DFT results

ZrPtGe(100)/LiZnP(110) interface
functional: r²SCAN+rVV10
minimum interfacial distance: 2.46 angstrom
interface dipole barrier: 0.142 eV

ZnGa2Te4(100)/MgAl2O4(100) interface
functional: r²SCAN+rVV10
minimum interfacial distance: 1.94 angstrom

Fm-3m Pt(100) on I41/a SrMoO4(001)
functional: r²SCAN+rVV10
minimum interfacial distance: 2.11 angstrom
interface dipole barrier: 1.46 eV

cubic C(110)/Si2CN4(100) interface
functional: r²SCAN+rVV10
minimum interfacial distance: 1.38 angstrom

δ-NbN(100)/Ge(100) interface
functional: r²SCAN+rVV10
minimum interfacial distance: 2.67 angstrom
interface dipole barrier: -1.67 eV

Ga2AsP(001) [zincblende (100)]/cubic ZnS(100) interface, coincidence cell 2
functional: r²SCAN+rVV10
minimum distance across the interface: 2.37 angstrom

Ta2C(0001)/BP(111)A interface, coincidence cell 3
functional: r²SCAN+rVV10
minimum interfacial distance: 2.45 angstrom
interface dipole barrier: 1.52 eV

TiAl(110)/ZnAs2(100) interface
functional: r²SCAN+rVV10
minimum interfacial distance: 2.44 angstrom
interface dipole barrier: 0.24 eV

Ni3Ge(110)/CaZn2P2(0001) interface
functional: r²SCAN+rVV10
minimum interfacial distance: 2.23 angstrom
interface dipole barrier: 0.17 eV

Hf2S(0001)/VFeSb(110) interface
functional: r²SCAN+rVV10
minimum interfacial distance: 2.46 angstrom
interface dipole barrier: 0.433 eV

Ag(111)/PtS2(0001) interface
functional: r²SCAN+rVV10
minimum interfacial distance: 2.54 angstrom
interface dipole barrier: -0.791 eV

HoS(100)/Gd3NbO7(010) interface
functional: r²SCAN+rVV10
minimum interfacial distance: 2.07 angstrom
interface dipole barrier: -0.812 eV